DFT results

compound  space group  system  functional  result
NiRu  P4/mmm  with the lattice vectors of NiPt  PBEsol+DMFT  electronic heat capacity coefficient 9.120 mJ/(mol K²)
Sc$_4$CuAgAu$_2$  R$\bar{3}$m  -  r2SCAN meta-GGA  E$_{hull}$ 11 meV atom⁻¹; cohesive energy 4.29 eV/atom; N(E$_F$) 0.60 per eV per atom; γ$_{bare}$ 11.28 mJ/(mol K²); theoretical density 8.18 g/cm3; heat of formation with spin-orbit effects included -0.598 eV/atom
LaPd$_2$P$_2$  P4/nmm  -  r2SCAN meta-GGA  E$_{hull}$ 33 meV atom⁻¹; cohesive energy 4.85 eV/atom; N(E$_F$) 0.29 per eV per atom; γ$_{bare}$ 3.45 mJ/(mol K²); theoretical density 7.62 g/cm3
BaSr$_2$Al  P4/mmm  -  r2SCAN meta-GGA  E$_{hull}$ 77 meV atom⁻¹; cohesive energy 2.37 eV/atom; N(E$_F$) 0.63 per eV per atom; γ$_{bare}$ 5.92 mJ/(mol K²); theoretical density 3.13 g/cm3